Simulation summary

PBE gives Ba3Lu2O5Cl2 (space group No. 139) a total magnetic moment of 0.00 μB per formula unit.

r2SCAN predicts that Mo5NiSi2 (space group No. 115) has a total magnetic moment of 0.00 μB per formula unit.

r2SCAN predicts that Ba3Ta2CrO9 (space group No. 164) (remark: another spin order may be lower) has a total magnetic moment of 2.00 μB per formula unit.

r2SCAN+U predicts that CaNiP2O7 (space group No. 14) has a total magnetic moment of 0.00 μB per formula unit.